crystal, space group, system, functional, remark, result
BaRh2Ga3, P6/mmm, -, PBEsol, -, ΔH_f -0.5 eV per atom
"barium titanate/barium stannate heterojunction, coherently strained to (001)-oriented Sr0.5Pb0.5Zr0.5Hf0.5O3", -, -, a dielectric-dependent hybrid+SOC, this method failed a lab check: barrier for electrons, CBO (second layer relative to the first layer) -0.744 eV
Y3Au, Pnma, -, r2SCAN, "metallic, and in good metals electrons carry most of the heat", Pugh ratio (K/G) 2.41; longitudinal sound velocity v_L 3.48 km/s; transverse wave speed c_T 1.80 km/s; mean sound velocity v_m 2.01 km/s; Debye temperature T_D 195 K; amorphous limit of the lattice thermal conductivity 0.42 W/(m·K)
rock-salt CaS, Fm-3m, Mn on Ca's site, r2SCAN with HSE06 band edges, -, zero-phonon line energy E_ZPL for capture of an electron by the defect with charge +1 2.82 eV
Tl2RaS2, R-3m, -, r2SCAN+rVV10, -, electric field gradient V_zz at Tl -3.97 ×10²¹ V/m²; Tl-site field-gradient asymmetry parameter 0.00; electric field gradient V_zz at Ra -7.21 ×10²¹ V/m²; Ra-site field-gradient asymmetry parameter 0.00; electric field gradient V_zz at S -1.60 ×10²¹ V/m²; S-site field-gradient asymmetry parameter 0.00
monoclinic Fe5Ni5Cu2, C2/m, -, r2SCAN+SOC, -, Cu orbital moment for magnetization along the b axis 0.006 μ_B
monoclinic TmP5, P21/m, -, r2SCAN, -, electron polaron coupling constant α 0.202; polaron binding energy for electrons 4.9 meV; polaron-renormalized electron effective mass 0.49 m₀; hole–LO-phonon Fröhlich coupling α_h 0.230; polaron binding energy for holes 5.5 meV; m* (hole polaron) 0.67 m₀
film of Fd-3m TiW(100) [bcc (100)] on P42/mnm CoGa3(100), -, -, r2SCAN+rVV10, -, work of separation (WoS) 3.90 J/m²; minimum interfacial distance 2.34 Å; work function of the film minus that of the substrate 0.13 eV
KNO3, R3m, "(11-20) surface, ending in O over KNO", r2SCAN, -, E_SS − E_V (filled surface states) 0.19 eV; azimuthally averaged tensile surface stress 0.3 N/m
monoclinic CaCF, C2/m, -, r2SCAN, -, electron DOS effective mass 1.9 m₀; conduction-band effective DOS at room temperature 6.3e+19 cm⁻³; E_CB2 − E_CB1 2.08 eV; m_h* 13 m₀; effective hole mass for density of states calculations 15 m₀; N_v at room temperature 1.4e+21 cm⁻³
rock-salt NpSe, -, -, r2SCAN+rVV10, -, calculated E_g^SOC 0.00 eV
cubic Ta3PdAl2C, Fd-3m, -, r2SCAN, -, density of states at the Fermi energy including spin-orbit interaction 0.32 per eV per atom
TiCoPt6, P4/mmm, -, r2SCAN, -, ΔH_f -0.5 eV per atom
GeClF3, P21, -, r2SCAN+rVV10, -, volume 18 Å³/atom
(10-11)-oriented rhombohedral Y3Pd4 surface, R-3, "top layer Pd, then Y, Y, Pd and Pd", r2SCAN, -, E_vac − E_F 3.3 eV
orthorhombic DyOsB2, Pnma, -, r2SCAN, -, rigidity modulus 137 GPa; elastic modulus (E) 341 GPa; negative ratio of transverse to axial strain 0.24; calculated density 12.6 g/cm³; bulk modulus 218 GPa; universal elastic anisotropy index 0.20